Calculated properties

Crystal	Symmetry	Functional	Result
Ni<sub>7</sub>GdO<sub>12</sub>	Im-3, #204	r²SCAN+U	gadolinium site moment 6.94 μB; oxygen site moment -0.10 μB
VCeI<sub>6</sub>	P-31m, #162	r²SCAN+U+rVV10	cerium site moment 0.33 μB; vanadium site moment 2.56 μB; iodine site moment -0.03 μB
Fe<sub>3</sub>CuSr<sub>4</sub>O<sub>12</sub>	Im-3m, #229	r²SCAN+U	copper site moment -0.82 μB; iron site moment 3.24 μB
VPu<sub>3</sub>K<sub>3</sub>S<sub>8</sub>	R-3m, #166	r²SCAN+rVV10	plutonium site moment 4.51 μB; vanadium site moment 1.82 μB